compound, symmetry, system, method, remark, result
Heusler AlRu2Ti, -, -, mBEEF, -, D(E) averaged from about 0.2 eV below to about 0.2 eV above EF 0.863 states/eV per atom; mean Fermi velocity ⟨vF⟩ 3.445 10⁵ m/s
Ge7Si25, P1, (02-3) surface, DFT (r2SCAN), may be polar, surface formation energy 1.6 J/m2
Rh4MgSr, F-43m, -, DFT (r2SCAN), -, ratio of absorption cross-section to particle volume for a small sphere suspended in water at wavelengths of 400 to 700 nm 17 μm²/μm³; ratio of absorption cross-section to particle volume for a small sphere suspended in water at wavelengths of 700 to 1350 nm 2.4 μm²/μm³
CdTl2GeBr6, R3, -, r²SCAN+rVV10 shifted to the HSE06 gap, -, calculated absorption onset relative to the band gap 0.62 eV; photon energy hν at the 10 per micron onset of direct absorption 3.04 eV; absorption coefficient at 589 nm from direct transitions 0.00 per μm; maximum theoretical PV efficiency for a 0.5-micrometer-thick absorber (direct absorption only) 3.5 %